DFT results

crystal & theory & remark & calculated gap without tail states [eV] \\
\hline
glassy Se54As39Sb7 & r2SCAN+D3 & a learned potential made the glass & 1.636 \\